CuCNTe [R3m]; PET-OMat-S+D3(BJ) (machine-learned potential); volume per atom: 22.8 Å3/atom